Si substituting for Al in ZnCrAlS4 (Imma) (1 in 4) was studied in PBEsol+DMFT, where its largest lasting moment of a d shell in the paramagnet equals 3.213 μB and its largest instantaneous moment of a d shell equals 3.413 μB. YSc₂Al₂ (P4/mbm, tetragonal) was studied in r²SCAN, where its bulk modulus equals 62 GPa. Within r²SCAN, LiMg2AlSe4 (I-4) is found to have a shear modulus (Hill average) of 19.16 GPa, a Young's modulus (Hill average) of 50.44 GPa, an elastic constant C11 of 61.54 GPa, an elastic constant C12 of 39.20 GPa and an elastic constant C13 of 37.42 GPa. Within r²SCAN, the (11-20) surface of Sr3MgZrO6 (R-3c) is found to have a surface ionization energy of 3.71 eV. Within r2SCAN+rVV10, amorphous Sb2S3 (remark: a learned potential made the glass) is found to have an electronic dielectric constant of 7.74 and a static dielectric constant of 22.0. a P2/c ScTaO₄(110)/Ia3̄ Dy₂O₃(110) junction was studied in r2SCAN+rVV10 with HSE06 band edges (remark: 4f levels left out), where its valence offset (film less substrate) equals -0.20 eV and its conduction offset (film less substrate) equals 0.10 eV. HfNb2C2 (Immm) was studied in r2SCAN+rVV10, where its bulk modulus equals 219 GPa. Ru₅Zn₂B₄ (Pbam, orthorhombic) was studied in r²SCAN, where its absorption of a small sphere in water (400 to 700 nm) equals 11 μm²/μm³ and its absorption of a small sphere in water (700 to 1350 nm) equals 4.1 μm²/μm³. Within SevenNet-0 (machine-learned potential), LaIr₂B₂N (I4/mmm, tetragonal) (uniaxial [001] strain of +1.6%, laterally clamped) is found to have a lowest optical phonon at the zone centre (negative if imaginary) of 62.89 cm⁻¹. Within r2SCAN+U, Cu₂AsPO₇ (Cm, monoclinic) is found to have a Neel temperature of 33 K, a mean field temperature of 54 K, a Curie Weiss temperature of -48 K, a magnon bandwidth of 30 meV, a fastest magnon speed of 16 km/s and a slowest magnon speed of 1.3 km/s. Within HSE06, corrected for spin-orbit coupling, Cs₂AgBiCl₆ double perovskite is found to have a formation energy of -1.41 eV/atom. InAl₂Ge₂ (P3̄m1, trigonal) was studied in r²SCAN, where its mean interband ε2 from 800 to 2500 nm equals 22.